Computed values

r²SCAN run on full-Heusler ScNi2Sn finished: unit-cell volume (16 atoms) = 239.5 Å³, volume per atom = 14.97 Å³
r²SCAN+U run on Li2Zn6FeGaO8(CO3)2 (Pc) finished: unit-cell volume (Z = 2) = 578.2 Å³, volume per atom = 11.12 Å³
r²SCAN run on CeZrAs4 (Pmc21) finished: unit-cell volume (Z = 2) = 252.8 Å³, volume per atom = 21.07 Å³
r²SCAN run on MgPdSn (Pnma) finished: unit-cell volume (12 atoms) = 235.1 Å³, volume per atom = 19.59 Å³
r²SCAN run on Ba2InNpS6 (P21/c) finished: unit-cell volume (Z = 2) = 527.6 Å³
HSE run on AlPS2Se2 (P1) finished: unit-cell volume (Z = 1) = 150.2 Å³, volume per atom = 25.04 Å³
PBE+U run on KFe2O3 (C2/m) finished: unit-cell volume = 400.8 Å³, number of atoms in the cell = 24, volume per atom = 16.70 Å³
PBE+D3 run on Li2AuP (Cmcm) finished: unit-cell volume (Z = 4) = 252.9 Å³